DFT results

According to r²SCAN, ordered Hf0.25Zr0.75Al2 in P3m1 has a plasma frequency of 1.95 eV, an rms band velocity at the Fermi level of 2.76 ×10⁵ m/s, a ρ·λ of 42.1 ×10⁻¹⁶ Ω m², a minimum unscreened plasma frequency of 1.89 eV, an ωp,max of 2.08 eV and a resistivity–mean free path product along the best axis of 41.5 ×10⁻¹⁶ Ω m².
According to r²SCAN, ordered Pt2Ga0.5Al0.5 in Cmcm has a plasma frequency of 3.58 eV, an rms band velocity at the Fermi level of 4.36 ×10⁵ m/s, a ρ·λ of 18.4 ×10⁻¹⁶ Ω m², a minimum unscreened plasma frequency of 3.15 eV, an ωp,max of 4.16 eV and a resistivity–mean free path product along the best axis of 14.8 ×10⁻¹⁶ Ω m².